Calculated properties

Sc$_{2}$FeZnC (scandium iron zinc carbide) (space group #12) | SevenNet-l3i5 (machine-learned potential) | unit-cell volume: 155.3 Å³ | number of formula units Z: 2